DFT results

With r2SCAN, we obtain for ZnBiRbO3 (space group P2_1/m) a ΔE_hull of 76 meV/atom, a cohesive energy per atom of 3.62 eV/atom, a theoretical density of 6.07 g cm⁻³ and a ΔH_f (incl. SOC) of -1.378 eV/atom.
Calculations on Tm5HoN6 (space group C2/m) with r2SCAN (remark: 4f levels left out) yield a ΔE_hull of 4 meV/atom and a theoretical density of 10.98 g cm⁻³.
Calculations on strontium chlorophosphate (space group P6_3/m) with r2SCAN yield a ΔE_hull of 0.0 meV/atom, a cohesive energy per atom of 5.76 eV/atom and a theoretical density of 4.13 g cm⁻³.
With r2SCAN+rVV10, we obtain for Ag2TlRbCl6 (space group R3) a ΔE_hull of 42 meV/atom, a cohesive energy per atom of 2.84 eV/atom, a theoretical density of 4.47 g cm⁻³ and a ΔH_f (incl. SOC) of -1.089 eV/atom.
With r2SCAN, we obtain for Mg6Ge2Si (space group Immm) a ΔE_hull of 0.0 meV/atom, a cohesive energy per atom of 2.82 eV/atom and a theoretical density of 2.75 g cm⁻³.
With r2SCAN, we obtain for Mo3ThRb2O12 (space group C2/c) a ΔE_hull of 0.0 meV/atom, a cohesive energy per atom of 5.81 eV/atom, a theoretical density of 4.93 g cm⁻³ and a ΔH_f (incl. SOC) of -2.562 eV/atom. Experiment gives Mo3ThRb2O12 (monoclinic) a density of 4.99 g/cm³ (single crystal).
Calculations on cobalt(III) sulfate (space group P-1) with r2SCAN+U yield a ΔE_hull of 29 meV/atom and a theoretical density of 3.16 g cm⁻³.
With r2SCAN+rVV10, we obtain for HfMgK2Se4 (space group P2/m) a ΔE_hull of 10 meV/atom, a cohesive energy per atom of 4.20 eV/atom, a theoretical density of 4.84 g cm⁻³ and a ΔH_f (incl. SOC) of -1.550 eV/atom.
Calculations on PaCaNaS4 (space group Imma) with r2SCAN+rVV10 yield a ΔE_hull of 55 meV/atom, a cohesive energy per atom of 5.12 eV/atom, a theoretical density of 3.69 g cm⁻³ and a ΔH_f (incl. SOC) of -1.910 eV/atom.
Calculations on magnesium indium oxide (space group Cm) with r2SCAN yield a ΔE_hull of 35 meV/atom, a cohesive energy per atom of 4.69 eV/atom and a theoretical density of 6.01 g cm⁻³.
With r2SCAN, we obtain for LaGa2AlS6 (space group C2/c) a ΔE_hull of 93 meV/atom, a cohesive energy per atom of 4.37 eV/atom and a theoretical density of 3.51 g cm⁻³.
Calculations on chromium pentafluoride (space group Pbcm) with r2SCAN+U+rVV10 yield a ΔE_hull of 0.0 meV/atom and a theoretical density of 3.16 g cm⁻³.
Calculations on NH4Ni(HCO2)Cl2 (space group C2/c) with r2SCAN+U+rVV10 yield a ΔE_hull of 50 meV/atom and a theoretical density of 2.36 g cm⁻³.
With r2SCAN, we obtain for ScLi2IO6 (space group R3) a ΔE_hull of 0.0 meV/atom, a cohesive energy per atom of 4.42 eV/atom, a theoretical density of 4.49 g cm⁻³ and a ΔH_f (incl. SOC) of -1.865 eV/atom.
Calculations on C40H24S2 (space group P-1) with r2SCAN+rVV10 yield a ΔE_hull of 191 meV/atom, a cohesive energy per atom of 5.54 eV/atom and a theoretical density of 1.43 g cm⁻³.
With r2SCAN+rVV10, we obtain for CaCO3·6H2O (space group C2/c) a ΔE_hull of 0.0 meV/atom, a cohesive energy per atom of 4.14 eV/atom and a theoretical density of 1.93 g cm⁻³. Experimentally, it has a density of 1.82 g/cm³ (ikaite, directly measured).
With r2SCAN+rVV10, we obtain for SnThLi2Cl8 (space group P-1) a ΔE_hull of 83 meV/atom, a cohesive energy per atom of 3.97 eV/atom, a theoretical density of 3.27 g cm⁻³ and a ΔH_f (incl. SOC) of -2.006 eV/atom.
With r2SCAN, we obtain for EuSiP2O8 (space group C2/m) a ΔE_hull of 32 meV/atom, a cohesive energy per atom of 5.81 eV/atom and a theoretical density of 4.39 g cm⁻³.
Calculations on Ta2GdK2RbO8 (space group P-3m1) with r2SCAN yield a ΔE_hull of 47 meV/atom, a cohesive energy per atom of 6.10 eV/atom, a theoretical density of 5.29 g cm⁻³ and a ΔH_f (incl. SOC) of -2.880 eV/atom.
Calculations on orthorhombic Sb2Se3 (space group Pnma) with r2SCAN+rVV10 yield a ΔE_hull of 67 meV/atom, a cohesive energy per atom of 2.96 eV/atom, a theoretical density of 5.35 g cm⁻³ and a ΔH_f (incl. SOC) of -0.217 eV/atom. Experimentally, it has a cohesive energy of 2.82 eV per atom (heats of formation), a density of 5.848 g/cm³ and a formation enthalpy of -127.7 kJ/mol (298 K).
Calculations on Cs2PuO3 (space group Cmc21) with r2SCAN+U yield a ΔE_hull of 0.0 meV/atom and a theoretical density of 6.45 g cm⁻³.
With r2SCAN, we obtain for MoCa3N4 (space group Pmn2_1) a ΔE_hull of 0.0 meV/atom, a cohesive energy per atom of 5.09 eV/atom and a theoretical density of 3.46 g cm⁻³.
Calculations on SnAgF5 (space group C2/c) with r2SCAN yield a ΔE_hull of 2 meV/atom, a cohesive energy per atom of 3.77 eV/atom, a theoretical density of 4.62 g cm⁻³ and a ΔH_f (incl. SOC) of -2.258 eV/atom.
With r2SCAN+rVV10, we obtain for Ca6PN2I3 (space group C2/m) a ΔE_hull of 23 meV/atom, a cohesive energy per atom of 4.04 eV/atom, a theoretical density of 3.83 g cm⁻³ and a ΔH_f (incl. SOC) of -1.469 eV/atom.
Calculations on PaCuCsSe3 (space group Cmcm) with r2SCAN+rVV10 yield a ΔE_hull of 0.0 meV/atom, a cohesive energy per atom of 4.70 eV/atom, a theoretical density of 6.26 g cm⁻³ and a ΔH_f (incl. SOC) of -1.385 eV/atom.
Calculations on C16H13Cl2N3S (space group C2/c) with r2SCAN+rVV10 yield a ΔE_hull of 286 meV/atom, a cohesive energy per atom of 4.99 eV/atom and a theoretical density of 1.56 g cm⁻³.
With r2SCAN+rVV10, we obtain for MgIO3Cl (space group Cmce) a ΔE_hull of 0.0 meV/atom, a cohesive energy per atom of 3.56 eV/atom, a theoretical density of 4.27 g cm⁻³ and a ΔH_f (incl. SOC) of -1.357 eV/atom.
Calculations on RbKSe3 (space group Cmc21) with r2SCAN+rVV10 yield a ΔE_hull of 0.0 meV/atom, a cohesive energy per atom of 2.94 eV/atom and a theoretical density of 3.83 g cm⁻³.
With r2SCAN+rVV10, we obtain for VTl2KS4 (space group Pmn2_1) a ΔE_hull of 79 meV/atom, a cohesive energy per atom of 3.72 eV/atom, a theoretical density of 4.36 g cm⁻³ and a ΔH_f (incl. SOC) of -0.833 eV/atom.
Calculations on K4FrCl5 (space group Immm) with r2SCAN+rVV10 yield a ΔE_hull of 37 meV/atom, a theoretical density of 2.77 g cm⁻³ and a ΔH_f (incl. SOC) of -2.247 eV/atom.
With r2SCAN+U, we obtain for NbUSrO6 (space group P-31c) a ΔE_hull of 44 meV/atom and a theoretical density of 6.11 g cm⁻³.
Calculations on Fe2Cs3F9 (space group P6_3/mmc) with r2SCAN+U yield a ΔE_hull of 0.0 meV/atom and a theoretical density of 4.41 g cm⁻³.